r²SCAN predicts that Pd7Sb [Fm-3m] has a ΔHf of -0.23 eV/atom.

r²SCAN gives orthorhombic TaCrCo [Amm2, #38] a ΔHf of -0.03 eV/atom.

r2SCAN+rVV10 gives tetragonal ZnMn2SiS5 [I4/mmm, #139] a ΔHf of -0.71 eV/atom.

r²SCAN predicts that UNi2Si2 [I4/mmm] has a ΔHf of -0.70 eV/atom.

PET-OMAD-S (machine-learned potential) gives GaPSSe3 [P1] a ΔHf of -0.30 eV/atom.

r²SCAN gives orthorhombic Mg5Au2Bi2 [Cmce, #64] a ΔHf of -0.38 eV/atom.

r²SCAN predicts that Tl2Mn2AsS6 [C2/m] has a ΔHf of -0.55 eV/atom.

r2SCAN+rVV10 gives orthorhombic NaSn2S3 [Immm, #71] a ΔHf of -0.73 eV/atom.

r2SCAN+rVV10 predicts that monoclinic CsLiCd2Cl6 [C2/c, #15] has a ΔHf of -1.67 eV/atom.

PBEsol+D3(BJ) predicts that cubic AgBGe4N4 [P-43m, #215] has a ΔHf of 1.57 eV/atom.

r²SCAN predicts that La2Pt4Al3Ge [P-4m2] has a ΔHf of -1.16 eV/atom.

HSE06 gives orthorhombic silver sulfate [Fddd, #70] a ΔHf of -0.95 eV/atom. As measured, Ag2SO4 (Fddd) has a formation enthalpy of -715 kJ/mol, or -1.06 eV/atom (orthorhombic, 298 K).

MS-PBEl gives rock-salt mercuric oxide (starting from the I4/mmm structure) a ΔHf of -0.01 eV/atom. In experiments on HgO (red, Pnma), the formation enthalpy is -90.8 kJ/mol (298.15 K).

r2SCAN+U+rVV10 gives trigonal CsSrMn2I8 [P-3, #147] a ΔHf of -1.12 eV/atom.

PBEsol predicts that orthorhombic Y2Sc2GaN5 [Immm, #71] has a ΔHf of -1.50 eV/atom.

r2SCAN+rVV10 gives monoclinic AgMnInTe3 [Cm, #8] a ΔHf of -0.39 eV/atom.

B3LYP predicts that h-lutetium manganite [P63cm, #185] has a ΔHf of -3.04 eV/atom.

rev-vdW-DF2 gives tetragonal Zr8Pt2AgAu [I4/mmm, #139] (remark: doubtful: it includes the strain energy of another functional's geometry) a ΔHf of -0.52 eV/atom.

r²SCAN gives orthorhombic W4BeB3 [Pmm2, #25] a ΔHf of -0.37 eV/atom.

r²SCAN gives Li5Hg3 [Cmmm] a ΔHf of -0.34 eV/atom.

r²SCAN gives TaCu3Po4 [P-43m] a ΔHf of -0.07 eV/atom.

r²SCAN gives monoclinic Ag2PbCdF6 [P21/c, #14] a ΔHf of -1.93 eV/atom.

r2SCAN+rVV10 gives monoclinic C8H12N2O2 [P21/c, #14] a ΔHf of -0.14 eV/atom.

PBEsol predicts that tetragonal Mn4IrRhSi2 [P-4m2, #115] has a ΔHf of -0.42 eV/atom.